{"formula": "WVC", "sg": "Pmn2₁", "xc": "DFT (PBEsol)", "lowest zone-centre optic mode frequency (negative when imaginary) [1/cm]": 138.1, "electron-phonon coupling strength λ": 0.381, "mean free path of electrons at room temperature [nm]": 5.791}
{"formula": "Al2GaN3", "sg": "Immm", "case": "on the lattice of Sc2GaN3", "xc": "MACE-MPA-0 (machine-learned potential)", "lowest zone-centre optic mode frequency (negative when imaginary) [1/cm]": -257.0}
{"formula": "In₂MgS₄", "sg": "Fd-3m", "xc": "DFT (PBEsol)", "lowest zone-centre optic mode frequency (negative when imaginary) [1/cm]": 47.36}
{"formula": "Si₂CO₆", "sg": "C2", "xc": "DFT (PBE)", "lowest zone-centre optic mode frequency (negative when imaginary) [1/cm]": 125.9}
{"formula": "Ti₂HfC₃", "sg": "P-3m1", "xc": "DFT (r2SCAN)", "lowest zone-centre optic mode frequency (negative when imaginary) [1/cm]": 160.5}
{"formula": "L11 CuPt", "sg": "R-3m", "xc": "PET-MAD-S 1.6 (machine-learned potential)", "lowest zone-centre optic mode frequency (negative when imaginary) [1/cm]": 116.0}
{"formula": "ZnTe", "sg": "F-43m", "case": "-0.8% biaxial strain in the (001) plane", "xc": "PBE+D3(BJ)", "lowest zone-centre optic mode frequency (negative when imaginary) [1/cm]": 195.2}
{"formula": "rhombohedral BaTiO3", "sg": "R3m", "case": "-1.5% uniaxial strain along [0001]", "xc": "DFT (PBEsol)", "lowest zone-centre optic mode frequency (negative when imaginary) [1/cm]": 152.8}